compound  space group  system  method  remark  result
monoclinic MnSb2S4  -  -  r²SCAN+rVV10  -  C11 57.4 GPa; C12 29.0 GPa; C13 16.2 GPa; C22 96.3 GPa; C23 18.6 GPa; C33 26.7 GPa
ScIn2AlN4  Cmmm  -2% uniaxial strain along [001]  PBEsol  -  volume per atom 11.1 A^3/atom
Au2GeSb  #166  -  r2SCAN  -  d_NN(Au–Ge) 2.68 Å; d_NN(Au–Sb) 2.86 Å
Co3Ni3Cu  #176  -  r2SCAN  -  Co magnetic moment 2.00 μ_B; Ni magnetic moment 0.78 μ_B; Cu magnetic moment 0.09 μ_B
Sr2Zn(OH)6  #14  n-type carriers  HSE06 with spin–orbit coupling  -  Seebeck coefficient S at T = 600 K and doping concentration 1e+18 cm⁻³ -468 μV/K; Seebeck coefficient S at T = 600 K and doping concentration 1e+19 cm⁻³ -273 μV/K; Seebeck coefficient S at T = 600 K and doping concentration 1e+20 cm⁻³ -106 μV/K
NaSi  #15  H in an interstitial position (H_i)  r²SCAN with HSE06 band edges  further charges may be stable  (+/-) thermodynamic transition level above the valence band edge 1.04 eV; (+/-) thermodynamic transition level below the conduction band edge 0.64 eV
RbPb  #142  -  r²SCAN shifted to the HSE06 gap  -  calculated excess of the optical onset over the energy gap 0.35 eV; direct absorption onset at α = 10 μm⁻¹ 1.40 eV; α_dir(589 nm) 50 per μm; theoretical maximum power conversion efficiency of a 0.5 μm thick solar cell from direct absorption 21.0 %
MgGa2SnN4  #25  -  PET-MAD-S 1.6 (machine-learned potential)  without LO-TO splitting  highest Γ-point phonon frequency 703 cm^-1